Computed values

Cu7Si in Fm-3m
functional: r²SCAN
second-order elastic constant C11: 201 GPa
second-order elastic constant C12: 151 GPa
second-order elastic constant C44: 92.2 GPa

zinc-blende CoN, (110) slab, outermost layer CoN, subsurface CoN
functional: r²SCAN
surface relaxation Δz of the outer N atoms (relative to the slab center, outward positive): 0.01 angstrom
surface relaxation Δz of the outer Co atoms (relative to the slab center, outward positive): -0.23 angstrom

orthorhombic AgCd2GaS4 (010)/monoclinic Ag2ZnSiS4 (010) interface
functional: r2SCAN+rVV10
work per unit area to separate the interface into two free surfaces: 0.907 J/m²
minimum interfacial distance: 2.31 angstrom
interface dipole barrier: 0.152 eV

Na3BiMg2O6 in C2/m, (10-1) slab
functional: r2SCAN+rVV10
surface formation energy: 1.03 J/m²

Sc2ZnSi2 in P4/mbm
functional: r²SCAN
first-neighbor distance r(Si–Si): 2.32 angstrom
dNN(Zn–Si): 2.58 angstrom
dNN(Sc–Si): 2.73 angstrom

AuPS4 in P-1, interstitial Au, in the growth that favours it most
functional: r2SCAN+rVV10 with HSE06 band edges
remark: further charges may be stable
formation energy at the VBM for charge state +1: -0.33 eV

Sr2Ca3As4 in P21/c, T/K = 300
functional: r2SCAN+rVV10
phononic part of the thermal conductivity for heat flow along the crystallographic a axis: 1.5 W/m-K
lattice thermal conductivity along [010]: 1.6 W/m-K
lattice thermal conductivity κl in the c direction: 1.6 W/m-K

Zr2Nb2Mn6ZnGa in P-3m1
functional: r²SCAN
bulk modulus B0: 99 GPa